Simulation summary

Calculations on Cr2Ni6Pd (C2/m) with DFT (r2SCAN) yield a field gradient Vzz (Cr) of 0.83 ×10²¹ V/m², a field gradient's asymmetry (Cr) of 0.57, a quadrupole coupling size (Cr) of 2.99 MHz, a highest NQR line (Cr) of 1.58 MHz, a field gradient Vzz (Pd) of -6.34 ×10²¹ V/m² and a field gradient's asymmetry (Pd) of 0.23.
Calculations on YSc2Ga6 (P6/mmm) with DFT (r2SCAN) yield a field gradient Vzz (Y) of -2.05 ×10²¹ V/m², a field gradient's asymmetry (Y) of 0.00, a field gradient Vzz (Sc) of -0.70 ×10²¹ V/m², a field gradient's asymmetry (Sc) of 0.00, a quadrupole coupling size (Sc) of 3.72 MHz and a highest NQR line (Sc) of 0.797 MHz.
Calculations on LaPSe (Pnma) with r2SCAN+rVV10 yield a field gradient Vzz (P) of -12.0 ×10²¹ V/m² and a field gradient's asymmetry (P) of 0.64.
With DFT (r2SCAN), we obtain for Hf4O (Fdd2) a field gradient Vzz (O) of -0.36 ×10²¹ V/m², a field gradient's asymmetry (O) of 0.39, a quadrupole coupling size (O) of 0.225 MHz and a highest NQR line (O) of 0.066 MHz.
With r2SCAN+rVV10, we obtain for AgPdSbSe3 (P212121) a field gradient Vzz (Ag) of -6.08 ×10²¹ V/m², a field gradient's asymmetry (Ag) of 0.13, a field gradient Vzz (Sb) of -17.2 ×10²¹ V/m², a field gradient's asymmetry (Sb) of 0.50, a quadrupole coupling size (Sb) of 226 MHz and a highest NQR line (Sb) of 65.0 MHz.
Calculations on CaP2Sr2 (Cmc21) with r2SCAN+rVV10 yield a field gradient Vzz (Ca) of 1.59 ×10²¹ V/m², a field gradient's asymmetry (Ca) of 0.06, a quadrupole coupling size (Ca) of 1.57 MHz and a highest NQR line (Ca) of 0.336 MHz.
With DFT (r2SCAN), we obtain for In2ScZn (Cmcm) a field gradient Vzz (Sc) of 1.52 ×10²¹ V/m², a field gradient's asymmetry (Sc) of 0.52, a quadrupole coupling size (Sc) of 8.09 MHz, a highest NQR line (Sc) of 1.69 MHz, a field gradient Vzz (Zn) of 1.64 ×10²¹ V/m² and a field gradient's asymmetry (Zn) of 0.94.
Calculations on IrTe4V (Cm) with r2SCAN+rVV10 yield a field gradient Vzz (V) of 2.03 ×10²¹ V/m², a field gradient's asymmetry (V) of 0.61, a quadrupole coupling size (V) of 2.55 MHz and a highest NQR line (V) of 0.525 MHz.
With DFT (r2SCAN), we obtain for EuTl3 (P63/mmc) a field gradient Vzz (Eu) of 2.70 ×10²¹ V/m², a field gradient's asymmetry (Eu) of 0.15, a quadrupole coupling size (Eu) of 59.0 MHz, a highest NQR line (Eu) of 17.6 MHz, a field gradient Vzz (Tl) of 14.2 ×10²¹ V/m² and a field gradient's asymmetry (Tl) of 0.44.
With DFT (r2SCAN), we obtain for Mo2Zn9Al3 (P-3m1) a field gradient Vzz (Mo) of -0.26 ×10²¹ V/m², a field gradient's asymmetry (Mo) of 0.00, a quadrupole coupling size (Mo) of 0.137 MHz, a highest NQR line (Mo) of 0.041 MHz, a field gradient Vzz (Al) of -5.15 ×10²¹ V/m² and a field gradient's asymmetry (Al) of 0.37.
Calculations on Cd3O11RbV3 (P21/c) with DFT (r2SCAN) yield a field gradient Vzz (Rb) of -1.99 ×10²¹ V/m², a field gradient's asymmetry (Rb) of 0.30, a quadrupole coupling size (Rb) of 6.42 MHz and a highest NQR line (Rb) of 3.26 MHz.
Calculations on Rb3K2AgBr6 (C2/m) with r2SCAN+rVV10 yield a field gradient Vzz (K) of 0.89 ×10²¹ V/m², a field gradient's asymmetry (K) of 0.06, a quadrupole coupling size (K) of 1.30 MHz, a highest NQR line (K) of 0.649 MHz, a field gradient Vzz (Ag) of 0.38 ×10²¹ V/m² and a field gradient's asymmetry (Ag) of 0.82.
Calculations on Al3Mg2MnS8 (R-3m) with DFT (r2SCAN) yield a field gradient Vzz (Mg) of -0.19 ×10²¹ V/m², a field gradient's asymmetry (Mg) of 0.00, a quadrupole coupling size (Mg) of 0.929 MHz, a highest NQR line (Mg) of 0.279 MHz, a field gradient Vzz (Mn) of -0.74 ×10²¹ V/m² and a field gradient's asymmetry (Mn) of 0.00.
With DFT (r2SCAN), we obtain for LaPt4Rh (Cmmm) a field gradient Vzz (La) of 13.8 ×10²¹ V/m², a field gradient's asymmetry (La) of 0.12, a quadrupole coupling size (La) of 68.9 MHz and a highest NQR line (La) of 14.7 MHz.
With DFT (r2SCAN), we obtain for Mn4Ge2CN (P-3m1) a field gradient Vzz (N) of 0.37 ×10²¹ V/m², a field gradient's asymmetry (N) of 0.63, a quadrupole coupling size (N) of 0.183 MHz and a highest NQR line (N) of 0.166 MHz.
Calculations on ordered ScPtIn1.5Ga0.5 (Cm) with DFT (r2SCAN) yield a field gradient Vzz (Ga) of 5.80 ×10²¹ V/m², a field gradient's asymmetry (Ga) of 0.44, a quadrupole coupling size (Ga) of 24.0 MHz and a highest NQR line (Ga) of 12.4 MHz.
Calculations on CuTa4Se8 (P63/mmc) with DFT (r2SCAN) yield a field gradient Vzz (Cu) of 1.28 ×10²¹ V/m², a field gradient's asymmetry (Cu) of 0.00, a quadrupole coupling size (Cu) of 6.81 MHz and a highest NQR line (Cu) of 3.41 MHz.
With r2SCAN+rVV10, we obtain for Br4Cs2Se (I4/mmm) a field gradient Vzz (Cs) of -3.49 ×10²¹ V/m², a field gradient's asymmetry (Cs) of 0.00, a quadrupole coupling size (Cs) of 0.289 MHz, a highest NQR line (Cs) of 0.062 MHz, a field gradient Vzz (Se) of -100 ×10²¹ V/m² and a field gradient's asymmetry (Se) of 0.00.
Calculations on CuRh4Sc5 (P4/mmm) with DFT (r2SCAN) yield a field gradient Vzz (Cu) of 0.66 ×10²¹ V/m², a field gradient's asymmetry (Cu) of 0.00, a quadrupole coupling size (Cu) of 3.50 MHz and a highest NQR line (Cu) of 1.75 MHz.
With DFT (r2SCAN), we obtain for AsCu (P63/mmc) a field gradient Vzz (Cu) of -1.31 ×10²¹ V/m², a field gradient's asymmetry (Cu) of 0.00, a quadrupole coupling size (Cu) of 6.97 MHz, a highest NQR line (Cu) of 3.49 MHz, a field gradient Vzz (As) of 6.03 ×10²¹ V/m² and a field gradient's asymmetry (As) of 0.00.
Calculations on C32H37BrO5 (P1) with r2SCAN+rVV10 yield a field gradient Vzz (Br) of 73.6 ×10²¹ V/m², a field gradient's asymmetry (Br) of 0.13, a quadrupole coupling size (Br) of 549 MHz and a highest NQR line (Br) of 275 MHz.
With r2SCAN+rVV10, we obtain for C30H22N2O2S4 (P-1) a field gradient Vzz (O) of -13.6 ×10²¹ V/m², a field gradient's asymmetry (O) of 0.16, a quadrupole coupling size (O) of 8.40 MHz, a highest NQR line (O) of 2.51 MHz, a field gradient Vzz (N) of -6.32 ×10²¹ V/m² and a field gradient's asymmetry (N) of 0.03.
Calculations on C12H28O4P2S4 (P-1) with r2SCAN+rVV10 yield a field gradient Vzz (P) of -4.22 ×10²¹ V/m² and a field gradient's asymmetry (P) of 0.49.
With r2SCAN+U, we obtain for Ce4NbO10 (R-3m) a field gradient Vzz (Nb) of -16.5 ×10²¹ V/m², a field gradient's asymmetry (Nb) of 0.01, a quadrupole coupling size (Nb) of 128 MHz and a highest NQR line (Nb) of 21.3 MHz.
Calculations on In2LaMgZn (I-4m2) with DFT (r2SCAN) yield a field gradient Vzz (In) of -4.04 ×10²¹ V/m², a field gradient's asymmetry (In) of 0.35, a quadrupole coupling size (In) of 75.5 MHz and a highest NQR line (In) of 12.5 MHz.
Calculations on Am2AtBr3 (P63mc) with r2SCAN+rVV10 yield a field gradient Vzz (At) of 10.6 ×10²¹ V/m² and a field gradient's asymmetry (At) of 0.00.
Calculations on CuPd4Y5 (P4/mmm) with DFT (r2SCAN) yield a field gradient Vzz (Cu) of 1.29 ×10²¹ V/m², a field gradient's asymmetry (Cu) of 0.00, a quadrupole coupling size (Cu) of 6.86 MHz and a highest NQR line (Cu) of 3.43 MHz.
With DFT (r2SCAN), we obtain for ordered LaGe0.5Si0.5 (Cmc21) a field gradient Vzz (Ge) of -9.89 ×10²¹ V/m², a field gradient's asymmetry (Ge) of 0.64, a quadrupole coupling size (Ge) of 46.8 MHz, a highest NQR line (Ge) of 7.55 MHz, a field gradient Vzz (Si) of -3.97 ×10²¹ V/m² and a field gradient's asymmetry (Si) of 0.60.
With DFT (r2SCAN), we obtain for Hf6RuAl2 (P-62m) a field gradient Vzz (Ru) of 15.7 ×10²¹ V/m², a field gradient's asymmetry (Ru) of 0.00, a quadrupole coupling size (Ru) of 174 MHz, a highest NQR line (Ru) of 52.3 MHz, a field gradient Vzz (Al) of 3.19 ×10²¹ V/m² and a field gradient's asymmetry (Al) of 0.00.
With DFT (r2SCAN), we obtain for CeFN (P4/nmm) a field gradient Vzz (F) of 0.77 ×10²¹ V/m² and a field gradient's asymmetry (F) of 0.00.
With DFT (r2SCAN), we obtain for In6LaY (P4/mmm) a field gradient Vzz (La) of 2.19 ×10²¹ V/m², a field gradient's asymmetry (La) of 0.00, a quadrupole coupling size (La) of 10.9 MHz, a highest NQR line (La) of 2.34 MHz, a field gradient Vzz (Y) of -1.49 ×10²¹ V/m² and a field gradient's asymmetry (Y) of 0.00.
Calculations on Cu2Ga2MgY (P-3m1) with DFT (r2SCAN) yield a field gradient Vzz (Y) of -2.76 ×10²¹ V/m², a field gradient's asymmetry (Y) of 0.00, a field gradient Vzz (Mg) of 0.01 ×10²¹ V/m², a field gradient Vzz (Cu) of 1.80 ×10²¹ V/m², a field gradient's asymmetry (Cu) of 0.00 and a quadrupole coupling size (Cu) of 9.57 MHz.